LaHfNi10 intermetallic (#47); r2SCAN; hull distance 38 meV/atom; cohesive energy 4.98 eV/atom; density of states at the Fermi level 0.71 per eV per atom; unrenormalized Sommerfeld coefficient γ0 20.2 mJ/(mol K²); ρ_calc 9.50 g/cm³; ΔEf with SOC -0.246 eV/atom
Ag5Au2Sn intermetallic (#55); r2SCAN; hull distance 26 meV/atom; cohesive energy 3.10 eV/atom; density of states at the Fermi level 0.28 per eV per atom; unrenormalized Sommerfeld coefficient γ0 5.36 mJ/(mol K²); ρ_calc 12.11 g/cm³; ΔEf with SOC -0.036 eV/atom
Sc3TiRu4 intermetallic (#166); r2SCAN; hull distance 9 meV/atom; cohesive energy 5.88 eV/atom; density of states at the Fermi level 0.66 per eV per atom; unrenormalized Sommerfeld coefficient γ0 12.48 mJ/(mol K²); ρ_calc 7.74 g/cm³
BaAg2Bi2 intermetallic (#129); r2SCAN+rVV10; hull distance 18 meV/atom; cohesive energy 3.20 eV/atom; density of states at the Fermi level 0.31 per eV per atom; unrenormalized Sommerfeld coefficient γ0 3.65 mJ/(mol K²); ρ_calc 8.89 g/cm³; ΔEf with SOC -0.457 eV/atom
NaPd3O4 (sodium palladium oxide) (#223); r2SCAN; hull distance 0.0 meV/atom; cohesive energy 3.98 eV/atom; density of states at the Fermi level 0.31 per eV per atom; unrenormalized Sommerfeld coefficient γ0 5.84 mJ/(mol K²); ρ_calc 7.42 g/cm³
Ti3RhC2 (titanium rhodium carbide) (#194); r2SCAN; hull distance 50 meV/atom; cohesive energy 6.68 eV/atom; density of states at the Fermi level 0.31 per eV per atom; unrenormalized Sommerfeld coefficient γ0 4.32 mJ/(mol K²); ρ_calc 6.32 g/cm³
SrPu3Br8 (strontium plutonium bromide) (#166); r2SCAN+rVV10; hull distance 60 meV/atom; cohesive energy 3.98 eV/atom; density of states at the Fermi level 0.11 per eV per atom; unrenormalized Sommerfeld coefficient γ0 3.2 mJ/(mol K²); ρ_calc 5.86 g/cm³; ΔEf with SOC -1.823 eV/atom
Y4Bi2SbAs (#10); r2SCAN+rVV10; hull distance 28 meV/atom; cohesive energy 4.89 eV/atom; density of states at the Fermi level 0.12 per eV per atom; unrenormalized Sommerfeld coefficient γ0 2.24 mJ/(mol K²); ρ_calc 6.95 g/cm³; ΔEf with SOC -1.345 eV/atom
CaReN2 (P4/mmm); r2SCAN; hull distance 0.0 meV/atom; cohesive energy 5.61 eV/atom; density of states at the Fermi level 0.25 per eV per atom; unrenormalized Sommerfeld coefficient γ0 2.40 mJ/(mol K²); ρ_calc 8.53 g/cm³; ΔEf with SOC -0.795 eV/atom
La2MnZnC (P4/mmm); r2SCAN; hull distance 23 meV/atom; cohesive energy 4.29 eV/atom; density of states at the Fermi level 0.73 per eV per atom; unrenormalized Sommerfeld coefficient γ0 8.60 mJ/(mol K²); ρ_calc 6.10 g/cm³
Ba3Ir4In4 intermetallic (#217); r2SCAN; hull distance 39 meV/atom; cohesive energy 4.44 eV/atom; density of states at the Fermi level 0.90 per eV per atom; unrenormalized Sommerfeld coefficient γ0 23.3 mJ/(mol K²); ρ_calc 9.56 g/cm³; ΔEf with SOC -0.428 eV/atom
La3FeBi intermetallic (#38); r2SCAN+rVV10; hull distance 126 meV/atom; cohesive energy 4.46 eV/atom; density of states at the Fermi level 0.64 per eV per atom; unrenormalized Sommerfeld coefficient γ0 7.55 mJ/(mol K²); ρ_calc 7.56 g/cm³; ΔEf with SOC -0.422 eV/atom
RbV3Sb5 (rubidium vanadium antimonide) (#191); r2SCAN+rVV10; hull distance 6 meV/atom; cohesive energy 3.61 eV/atom; density of states at the Fermi level 0.33 per eV per atom; unrenormalized Sommerfeld coefficient γ0 6.93 mJ/(mol K²); ρ_calc 5.93 g/cm³; ΔEf with SOC -0.320 eV/atom
CaRhZnSi2 (calcium rhodium zinc silicide) (#119); r2SCAN; hull distance 61 meV/atom; cohesive energy 4.30 eV/atom; density of states at the Fermi level 0.50 per eV per atom; unrenormalized Sommerfeld coefficient γ0 5.90 mJ/(mol K²); ρ_calc 5.21 g/cm³
Ti2PdP2 (titanium palladium phosphide) (#194); r2SCAN; hull distance 172 meV/atom; cohesive energy 5.00 eV/atom; density of states at the Fermi level 0.30 per eV per atom; unrenormalized Sommerfeld coefficient γ0 3.55 mJ/(mol K²); ρ_calc 5.69 g/cm³
MoMnAl2 (P4mm); r2SCAN; hull distance 182 meV/atom; cohesive energy 4.15 eV/atom; density of states at the Fermi level 0.31 per eV per atom; unrenormalized Sommerfeld coefficient γ0 2.92 mJ/(mol K²); ρ_calc 6.26 g/cm³